First-principles data

At the r2SCAN level, tetragonal BaAgIn₂Sn in I4mm shows a 5d-projected local density of states at the Fermi level per eV per barium atom of 0.25, a 4d-projected local density of states at the Fermi level per eV per silver atom of 0.032, a 5s-projected local density of states at the Fermi level per eV per indium atom of 0.059, a 5p-projected local density of states at the Fermi level per eV per indium atom of 0.23, a 5s-projected local density of states at the Fermi level per eV per tin atom of 0.008 and a 5p-projected local density of states at the Fermi level per eV per tin atom of 0.20.

According to r2SCAN+rVV10 shifted to the HSE06 gap, vacancy-ordered double perovskite Cs2SnBr6 in Fm-3m has a direct optical absorption coefficient α at λ = 589 nm of 0.00 per μm and an ideal PCE at 0.5 μm absorber thickness (direct transitions only) of 6.3 %.

At the r2SCAN level, La8CoAg2 in C2/m shows an elastic stiffness constant C46 of -2.7 GPa.

At the HSE06 level, triclinic NaPTeO₅ in P-1 shows an optical permittivity ε_opt of 3.16, a refractive index of 1.78, a linear birefringence of 0.254, a sub-gap reflectivity R of 0.078 and an optical polarizability of 10.6 Å³ per formula unit.

According to r2SCAN+rVV10, monoclinic BaYAgSe₃(10-1) in P2₁/m (outermost layer Ba, subsurface Se, from the bulk band edges) has a surface electron affinity (EA) of 1.70 eV.

According to r2SCAN+rVV10 shifted to the HSE06 gap, monoclinic Sr₃In₂As₄ in C2/m has a refractive index in the long-wavelength limit of 3.09, an optical permittivity ε_opt of 9.56, an optical constant n at 589 nm of 3.59, an optical birefringence (λ → ∞) of 0.245, a Δn at 589 nm of 0.530 and a threshold energy for direct absorption of 1 per micrometer of 1.02 eV.

According to r2SCAN+U+rVV10, orthorhombic MoOBr₂ in Immm has a V/N of 22.7 Å^3/atom.

According to r2SCAN+rVV10, monoclinic SbXe₂F₉ in Cc has an electron effective mass m_e* at 18° from the (001) normal of 1.2 m0, an effective electron mass in the b direction of 2.3 m0 and an electron effective mass at 18° from the a axis of 5.6 m0.

According to r2SCAN with HSE06 band edges, phosphorus on the carbon site in tetragonal Mg₂B₂₄C in P-4n2 has a transition level ε(0/1+) measured from the VBM of 3.33 eV and a transition level ε(0/1+) measured down from the CBM of 0.06 eV.

At the r2SCAN level, orthorhombic Pd₃Au₄Bi in Immm shows an average Bader volume per Pd atom of 16.5 Å^3, an average Bader volume per Au atom of 18.3 Å^3 and an average Bader volume per Bi atom of 18.9 Å^3.

According to r2SCAN+rVV10, orthorhombic CsSr₂Cl₅ in Immm has a V_zz at the Cs nucleus of -5.62 ×10²¹ V/m², an EFG asymmetry parameter η at the Cs site of 0.50, an unsigned quadrupole coupling constant (QCC) of Cs of 0.466 MHz, a highest Cs NQR frequency of 0.097 MHz, a V_zz at the Sr nucleus of -2.39 ×10²¹ V/m² and an EFG asymmetry parameter η at the Sr site of 0.26.

According to HSE06 + spin-orbit coupling, the junction between In₀.₃₇₅Al₀.₂₅Ga₀.₃₇₅Sb and Ga₀.₈₁₂₅In₀.₁₈₇₅Sb (substrate: GaSb(110)) has a conduction band offset ΔE_c (positive if lower in In₀.₃₇₅Al₀.₂₅Ga₀.₃₇₅Sb) of -0.201 eV, a valence band offset ΔE_v (positive if lower in Ga0.8125In0.1875Sb) of -0.0301 eV, a calculated bandgap of In₀.₃₇₅Al₀.₂₅Ga₀.₃₇₅Sb of 0.683 eV and a calculated bandgap of Ga0.8125In0.1875Sb of 0.452 eV.

At the r2SCAN+rVV10 level, monoclinic Tl₂MnHf₂Se₆ in C2/m (at 300 K) shows a cubic anharmonic force as a percentage of the harmonic force at classical thermal displacements of 21, a % of heat-carrying phonon scattering from 4ph processes of 14 and a Wigner coherence term as a percentage of total κ_L of 18.

At the r2SCAN level, monoclinic Ag₁₀Te₄SeS in C2 (at 1.5 GPa) shows a calculated band gap E_g of 0.00 eV.

At the HSE06 level, cubic Np(BH₄)₃ in Fm-3c shows a calculated lowest direct bandgap of 3.47 eV.

According to r2SCAN, CsCl-type LaAg in Pm-3m has a L* (CIELAB colour) of 78, a CIELAB a* (+ red, − green) of -9, a CIELAB b* (+ yellow, − blue) of 8 and a metric chroma C*_ab of 12.